DFT results

Compound; Space group; Case; Functional; Remark; Result
Ba5GaBr5; C2/m, no. 12; -; r2SCAN+rVV10; -; "opaque-surface solar absorptance α_sol 78 %; luminous transmittance of a 10 nm thick film 72 %; hyperbolic window width 0.00 eV; ⟨ε2^inter⟩ (800–2500 nm) 7.1"
YHg2; P6/mmm; -; r2SCAN; -; "calculated density 11.38 g/cc; E_hull (compound itself excluded from the hull) 8 meV atom⁻¹; cohesive energy 2.18 eV atom⁻¹; density of states at the Fermi level 0.52 per eV per atom"
Sr4BiPI2; P2/m; -; r2SCAN+rVV10; -; "hull distance 29 meV atom⁻¹; cohesive energy 3.65 eV atom⁻¹; calculated density 4.71 g/cc; SOC-corrected formation energy -1.541 eV atom⁻¹"
GaB4P4Sb; I-4, no. 82; -; AFQMC; -; cohesive energy 4.639 eV atom⁻¹
MnPt2Al8; Immm, no. 71; -; r2SCAN; -; "principal EFG component Vzz at the Mn site -1.27 ×10²¹ V/m²; Mn quadrupolar coupling constant CQ (absolute value) 10.1 MHz; highest pure quadrupole resonance frequency of manganese 2.89 MHz"
P42/mnm MgF2(100) on P4/nmm LaOBr(001); -; -; r2SCAN+rVV10; -; "work of separation 0.142 J/m^2; closest atomic contact across the interface 2.95 Å; interface dipole potential step ΔV 0.399 eV"
tetragonal Sn(100)/tetragonal NbAs(001) stack; -; -; r2SCAN+rVV10; -; closest atomic contact across the interface 2.78 Å
W2MoTe2Se4; P3m1; -; r2SCAN+rVV10; -; "tellurium 5p occupation number per atom 4.1; DOS-weighted average of E − E_VBM over occupied Te 5p states -3.32 eV; selenium 4p occupation number per atom 4.2; DOS-weighted average of E − E_VBM over occupied Se 4p states -3.90 eV"
BaAg4; Fmmm; -; r2SCAN; -; "average Bader volume per Ba atom 28.1 Å^3; average Bader volume per Ag atom 24.2 Å^3"
Cu3NiO6; Cmmm, no. 65; -; r2SCAN+U; -; "Cu 3d projected DOS at the Fermi level (states/eV per Cu atom) 0.18; Ni 3d projected DOS at the Fermi level (states/eV per Ni atom) 0.12; O 2p projected DOS at the Fermi level (states/eV per O atom) 0.19"
CsRb2GdF6; C2/m; -; r2SCAN shifted to the HSE06 gap; -; "photon energy at which the direct absorption coefficient reaches 1 μm⁻¹ 8.27 eV; computed excess of the optical onset over the energy gap 0.63 eV; photon energy at which the direct absorption coefficient reaches 10 μm⁻¹ 9.16 eV; absorption coefficient at 589 nm from direct transitions 0.00 per μm; ideal PCE at 0.5 μm absorber thickness (direct transitions only) 0.0 %"
Ruddlesden-Popper Sr3Fe2O6; I4/mmm; -; r2SCAN+U shifted to the HSE06 gap; -; "long-wavelength refractive index 2.01; high-frequency dielectric constant ε∞ 4.06; real refractive index (589 nm) 2.08; Δn (long-wavelength limit) 0.073; optical birefringence at 589 nm 0.097; Abbe value 19"
SrY; P4/nmm, no. 129; -; r2SCAN; -; "asymmetry parameter η of the Sr EFG tensor 0.00; asymmetry parameter η of the Y EFG tensor 0.00"
Ba2Si3O8; P2_1, no. 4; (001) facet, terminated by O over Ba; r2SCAN; -; "offset of occupied surface levels above the VB edge 1.92 eV; offset of the empty surface band minimum below the bulk CBM 1.46 eV; tensile surface stress τ averaged over in-plane directions -0.6 N/m"
NbRu4Al3; Cmmm, no. 65; under biaxial strain of -1.6% in the (100) plane; HSE06; -; computed electronic band gap 0.00 eV
EuMg8Hg23Te32; P-42m, no. 111; -; r2SCAN+rVV10; the magnetic order is undecided; magnetic moment per atom 0.11 Bohr magnetons per atom